{"compound": "CuGeSiP3", "space_group": "Cm", "system": "at 300 K", "method": "r2SCAN meta-GGA", "lattice thermal conductivity (a) [W/(m K)]": 26, "lattice thermal conductivity (b) [W/(m K)]": 34, "lattice thermal conductivity (c) [W/(m K)]": 24}
{"compound": "Nb₂CrMn₃", "space_group": "R3̄m", "method": "r2SCAN meta-GGA", "magnetisation [T]": 0.64, "spin polarisation at Fermi level [%]": 48}
{"compound": "RuAl₂", "space_group": "Fddd", "system": "biaxial ε_∥ = -0.5%, (100) plane", "method": "MACE-MPA-0 (machine-learned potential)", "lowest optical phonon at the zone centre (negative if imaginary) [cm⁻¹]": 130.3}
{"compound": "glassy Se-Ge-As (34 at.% Ge and 21 at.% As, balance Se)", "method": "r2SCAN with HSE06's shift", "remark": "a learned potential made the glass; this method failed a lab check: Tauc gap, between like materials", "theoretical Tauc gap [eV]": 1.211}